First-principles data

| compound | symmetry | method | remark | result |
|---|---|---|---|---|
| Sn4SSeTe2 | Cmmm, no. 65 | revTPSS | - | unit-cell volume (16 atoms) 460.6 Å³ |
| CdInAsTe | Pmc21 | r²SCAN+rVV10 | - | unit cell volume (Z = 4) 498.2 Å³ |
| SrCaAs2P4 | P1, no. 1 | OFR2 | - | unit cell volume (8 atoms) 176.7 Å³; volume per atom 22.09 Å³ |
| MgHg2O3 | Immm, no. 71 | WC | doubtful: it relaxed to a cell whose proportions differ from the given one's by over 8% | cell volume 152.5 Å³; number of formula units Z 2 |